DFT results

According to r²SCANh, Li4Ta3NbO12 (R3) has a volume of the unit cell (hexagonal axes) of 626.4 Å³ and a number of formula units Z of 3.
According to GGA-PBE, InBP2 (R3m, #160) has a conventional cell volume (hexagonal axes) of 222.4 Å³ and a number of atoms in the cell of 12.